MoCrP in P-62m | r2SCAN | mean atomic volume 13.0 Å³ per atom
ScSbTe3 in Pnma | r2SCAN+rVV10 | Sc 3d electron count per atom (filled states) 1.7 | occupied Sc 3d band centre relative to the VBM -2.05 eV | Sb 5s electron count per atom (filled states) 1.9 | occupied Sb 5s band centre relative to the VBM -9.08 eV | Sb 5p electron count per atom (filled states) 2.7 | Te 5s electron count per atom (filled states) 1.8
Li5AlO4 in Pbca, H at an interstitial site (H_i) | HSE06 | ε(+/−) − E_v 4.20 eV | E_c − ε(+/−) 2.43 eV
InCrF3 in P-1 | r2SCAN+U+rVV10 | energy above the hull (EAH) 154 meV atom⁻¹ | crystallographic density D_x 4.80 g/cm3
Li3Tb2SbS6 in C2/m | r2SCAN (remark: 4f levels left out) | energy above the hull (EAH) 17 meV atom⁻¹ | crystallographic density D_x 4.39 g/cm3 | SOC-corrected formation energy -1.652 eV/atom
Al3SbTe2Se in Cmc21 | r2SCAN+rVV10 | crystallographic density D_x 4.26 g/cm3 | energy relative to competing phases 29 meV atom⁻¹ | crystal binding energy relative to isolated atoms 3.63 eV/atom
PtAlSe4 in P2/m | r2SCAN+rVV10 | reflectance at 450 nm 41 % | reflectance at 550 nm 41 % | reflectance at 633 nm 40 % | reflectance at 650 nm 40 %
Ta8Nb21 in I4/m | r2SCAN | electronic DOS at the Fermi energy 1.35 per eV per atom